{"formula": "rhombohedral Sn2Ni3Hf2", "sg": "No. 160", "xc": "r²SCAN", "E_above_hull [meV per atom]": 83, "cohesive energy Ec [eV atom⁻¹]": 5.26, "density of states at the Fermi level [per eV per atom]": 0.40, "bare electronic specific heat coefficient γ [mJ/(mol K²)]": 6.58, "volumetric mass density [g/cm3]": 10.95, "ΔEf with SOC [eV atom⁻¹]": -0.520}
{"formula": "orthorhombic Sn7Gd3", "sg": "No. 65", "xc": "r²SCAN", "E_above_hull [meV per atom]": 7, "cohesive energy Ec [eV atom⁻¹]": 4.04, "density of states at the Fermi level [per eV per atom]": 0.40, "bare electronic specific heat coefficient γ [mJ/(mol K²)]": 9.4, "volumetric mass density [g/cm3]": 8.20, "ΔEf with SOC [eV atom⁻¹]": -0.553}
{"formula": "Ti4Nb4Mo3", "sg": "C2/m", "xc": "r²SCAN", "E_above_hull [meV per atom]": 39, "cohesive energy Ec [eV atom⁻¹]": 5.62, "density of states at the Fermi level [per eV per atom]": 1.16, "bare electronic specific heat coefficient γ [mJ/(mol K²)]": 30.1, "volumetric mass density [g/cm3]": 7.61}
{"formula": "C15 Os2La", "xc": "r²SCAN", "E_above_hull [meV per atom]": 87, "cohesive energy Ec [eV atom⁻¹]": 6.75, "density of states at the Fermi level [per eV per atom]": 1.07, "bare electronic specific heat coefficient γ [mJ/(mol K²)]": 7.59, "volumetric mass density [g/cm3]": 14.98, "ΔEf with SOC [eV atom⁻¹]": -0.056}
{"formula": "cubic CoMnCrSi", "sg": "No. 216", "xc": "r²SCAN", "E_above_hull [meV per atom]": 116, "cohesive energy Ec [eV atom⁻¹]": 4.26, "density of states at the Fermi level [per eV per atom]": 0.29, "bare electronic specific heat coefficient γ [mJ/(mol K²)]": 2.76, "volumetric mass density [g/cm3]": 7.21}
{"formula": "Ag3Au6Zn", "sg": "P21/m", "xc": "r²SCAN", "E_above_hull [meV per atom]": 7, "cohesive energy Ec [eV atom⁻¹]": 3.16, "density of states at the Fermi level [per eV per atom]": 0.28, "bare electronic specific heat coefficient γ [mJ/(mol K²)]": 6.7, "volumetric mass density [g/cm3]": 15.25, "ΔEf with SOC [eV atom⁻¹]": -0.101}
{"formula": "tetragonal Ga2CuIr2CoHf2", "sg": "No. 115", "xc": "r²SCAN", "E_above_hull [meV per atom]": 61, "cohesive energy Ec [eV atom⁻¹]": 5.79, "density of states at the Fermi level [per eV per atom]": 0.40, "bare electronic specific heat coefficient γ [mJ/(mol K²)]": 7.60, "volumetric mass density [g/cm3]": 13.81, "ΔEf with SOC [eV atom⁻¹]": -0.634}
{"formula": "MnFe6P4", "sg": "P-6m2", "xc": "r²SCAN", "E_above_hull [meV per atom]": 58, "cohesive energy Ec [eV atom⁻¹]": 4.42, "density of states at the Fermi level [per eV per atom]": 0.53, "bare electronic specific heat coefficient γ [mJ/(mol K²)]": 13.6, "volumetric mass density [g/cm3]": 6.78}
{"formula": "hexagonal Ru3Y3Ge2Si", "sg": "No. 189", "xc": "r²SCAN", "E_above_hull [meV per atom]": 15, "cohesive energy Ec [eV atom⁻¹]": 5.67, "density of states at the Fermi level [per eV per atom]": 0.28, "bare electronic specific heat coefficient γ [mJ/(mol K²)]": 5.85, "volumetric mass density [g/cm3]": 7.61}
{"formula": "V3Mn4Co", "sg": "P4/mmm", "xc": "r²SCAN", "E_above_hull [meV per atom]": 22, "cohesive energy Ec [eV atom⁻¹]": 4.16, "density of states at the Fermi level [per eV per atom]": 0.51, "bare electronic specific heat coefficient γ [mJ/(mol K²)]": 9.60, "volumetric mass density [g/cm3]": 7.04}
{"formula": "CoPd2Te6", "sg": "P-31m", "xc": "r²SCAN+rVV10", "E_above_hull [meV per atom]": 0.0, "cohesive energy Ec [eV atom⁻¹]": 3.51, "density of states at the Fermi level [per eV per atom]": 0.34, "bare electronic specific heat coefficient γ [mJ/(mol K²)]": 7.20, "volumetric mass density [g/cm3]": 8.04, "ΔEf with SOC [eV atom⁻¹]": -0.295}
{"formula": "Zr5Mn4Ir", "sg": "P4/mmm", "xc": "r²SCAN", "E_above_hull [meV per atom]": 141, "cohesive energy Ec [eV atom⁻¹]": 5.04, "density of states at the Fermi level [per eV per atom]": 0.83, "bare electronic specific heat coefficient γ [mJ/(mol K²)]": 19.6, "volumetric mass density [g/cm3]": 7.73, "ΔEf with SOC [eV atom⁻¹]": -0.189}
{"formula": "monoclinic Ag3CuBa6", "sg": "No. 11", "xc": "r²SCAN", "E_above_hull [meV per atom]": 56, "cohesive energy Ec [eV atom⁻¹]": 2.58, "density of states at the Fermi level [per eV per atom]": 0.67, "bare electronic specific heat coefficient γ [mJ/(mol K²)]": 15.8, "volumetric mass density [g/cm3]": 4.72}
{"formula": "orthorhombic AuPtCa2", "sg": "No. 38", "xc": "r²SCAN", "E_above_hull [meV per atom]": 10, "cohesive energy Ec [eV atom⁻¹]": 4.24, "density of states at the Fermi level [per eV per atom]": 0.34, "bare electronic specific heat coefficient γ [mJ/(mol K²)]": 3.20, "volumetric mass density [g/cm3]": 8.20, "ΔEf with SOC [eV atom⁻¹]": -0.892}
{"formula": "hexagonal Cu2Co3Ho", "sg": "No. 191", "xc": "r²SCAN", "E_above_hull [meV per atom]": 41, "density of states at the Fermi level [per eV per atom]": 0.44, "bare electronic specific heat coefficient γ [mJ/(mol K²)]": 6.18, "volumetric mass density [g/cm3]": 9.33, "μ_net without 4f moments [μB per formula unit]": 0.00}
{"formula": "orthorhombic Rh2CeSi", "sg": "No. 63", "xc": "r²SCAN", "E_above_hull [meV per atom]": 0.0, "cohesive energy Ec [eV atom⁻¹]": 5.94, "density of states at the Fermi level [per eV per atom]": 0.98, "bare electronic specific heat coefficient γ [mJ/(mol K²)]": 9.24, "volumetric mass density [g/cm3]": 8.51}